{"compound": "YBiIn2O6", "space_group": "No. 146", "method": "r2SCAN+rVV10", "density [g/cm³]": 7.52, "energy above competing phases [meV/atom]": 58, "cohesive energy [eV/atom]": 5.15}
{"compound": "non-crystalline (SiO2)0.8(SrO)0.14(TiO2)0.06", "method": "a learned potential", "density [g/cm³]": 2.573, "number density [atoms/nm³]": 65.787, "mean coordination of the cations": 4.410}
{"compound": "Mg2Ag3Sn", "space_group": "C2/m", "method": "PBEsol", "density [g/cm³]": 7.313, "mean distance from Ag to its 8 nearest neighbours [Å]": 2.895}
{"compound": "cubic diamond (C)", "method": "r2SCAN+rVV10", "density [g/cm³]": 3.54, "cohesive energy [eV/atom]": 7.64, "observed": "density = 3.5 g/cm³ (diamond (bort)), cohesive energy = 717 kJ/mol (diamond, atomization energy)"}